We ran DFT (r2SCAN) on Ag2UF8 (I4/mmm) (remark: doubtful) and found that its direction-averaged hole mass mh (harmonic mean) is 4.855 m_0.
We ran SG4 on rhombohedral Ga3Al4As4Sb3 (R3m) and found that its direction-averaged hole mass mh (harmonic mean) is 0.125 m_0.